Calculated properties

| compound | space group | functional | result |
|---|---|---|---|
| monoclinic LuAgI4 | P2/c, monoclinic | HSE06 | conventional cell volume 536.9 Å³; number of atoms in the cell 12 |
| Hf4Pt3Ag | Pm | HSE06 | conventional cell volume 151.9 Å³; number of atoms in the cell 8; volume per atom 18.99 Å³ |